HISS run on Zr4PdAu in P4/mmm finished: density of states within about 0.2 eV of the Fermi level = 0.477 states/eV per atom
r2SCAN run on Ti12ZnIn3 in P4/mmm finished: plasma frequency = 2.59 eV, rms Fermi velocity = 2.73 ×10⁵ m/s, resistivity times mean free path = 22.1 ×10⁻¹⁶ Ω m², lowest plasma frequency = 2.42 eV, highest plasma frequency = 2.68 eV, resistivity times mean free path along best axis = 20.4 ×10⁻¹⁶ Ω m²
r2SCAN run on Y2Pt4P3 in I-4m2 finished: colour CIELAB (L*) = 71, colour CIELAB (a*) = 2, colour CIELAB (b*) = -1, colour CIELAB (C*) = 2
SCAN run on SrNiGa3 in I4mm finished: energy of formation = -0.49 eV per atom